Simulation summary

Ti2RuAl (space group P4/mmm, no. 123); MACE-MPA-0 (machine-learned potential); volume of the conventional unit cell: 60.56 Å³; number of formula units Z: 1; volume per atom: 15.14 Å³
Ge2Si3 (space group C2/c, no. 15); PBEsol; cell volume: 423.2 Å³; number of formula units Z: 4
La2YbTh2 (space group R-3m, no. 166); r²SCAN; volume of the conventional unit cell (hexagonal axes): 521.1 Å³; number of formula units Z: 3
YTaN2O (space group Fmm2, no. 42); SCAN; unit-cell volume (Z = 8): 494.8 Å³
Sn2GeSi7 (space group R3m, no. 160); GFN1-xTB (tight binding); unit cell volume (hexagonal axes): 721.3 Å³; number of formula units Z: 3
Ta2V3Co (space group R-3m); r²SCAN+rVV10; cell volume V (hexagonal axes, Z = 3): 254.9 Å³
Zn3SeTe2 (space group P3m1, no. 156); Stillinger-Weber (force field); volume of the conventional unit cell (6 atoms): 158.9 Å³; volume per atom: 26.48 Å³
In2AlGaP3As (space group Amm2, no. 38); r²SCAN; volume of the conventional unit cell (16 atoms): 376.3 Å³
ZrSi3C4 (space group P3m1, no. 156); SevenNet-0 (machine-learned potential); unit cell volume: 94.52 Å³; number of formula units Z: 1; volume per atom: 11.81 Å³
Mg5Zn3S4Se4 (space group Cm); r²SCAN; conventional cell volume: 738.3 Å³; number of formula units Z: 2; volume per atom: 23.07 Å³
Tb2Hf2O5Se2 (space group I4/mmm, no. 139); r²SCAN; unit cell volume: 379.5 Å³; number of formula units Z: 2
FeTiMoSe4 (space group Cm, no. 8); r²SCAN; unit cell volume: 278.9 Å³; number of formula units Z: 2; volume per atom: 19.92 Å³
Cs2LaAgBr6 (space group Fm-3m); PBEsol; volume of the unit cell (40 atoms): 1458 Å³
pyrite-type nickel disulfide; PBE; unit cell volume: 179.3 Å³; number of atoms in the cell: 12
HfRu2Ga (space group P4/mmm); PET-OMat-S (machine-learned potential); unit cell volume: 61.55 Å³; number of atoms in the cell: 4
SrPdZnGa2 (space group I-4m2, no. 119); HSE06; volume of the unit cell (10 atoms): 206.6 Å³
Ta2Co3NiSi4 (space group C222, no. 21); r²SCAN; unit-cell volume: 250.3 Å³; number of formula units Z: 2
Mg4TeSeS2 (space group Cm, no. 8); PBEsol; volume of the conventional unit cell: 412.6 Å³; number of atoms in the cell: 16; volume per atom: 25.79 Å³
2H-BaNiO3 (space group P63/mmc); r²SCAN+rVV10; unit cell volume (10 atoms): 130.0 Å³
CuC2N2S2 (space group C2/m, no. 12); rVV10; volume of the unit cell (14 atoms): 238.7 Å³
Cs2V2HF5 (space group Cmcm); r²SCAN+U; unit-cell volume: 660.8 Å³; number of atoms in the cell: 40
NaBaInGa2P4 (space group P-42m); PET-MAD-S 1.6 (machine-learned potential); unit cell volume: 240.3 Å³; number of formula units Z: 1
Ni2Th7N5 (space group Cmmm, no. 65); r²SCAN; unit cell volume (28 atoms): 512.4 Å³; volume per atom: 18.30 Å³
Sr6CaLa7 (space group Pm, no. 6); PET-OMAD-S (machine-learned potential); volume of the unit cell: 572.5 Å³; number of atoms in the cell: 14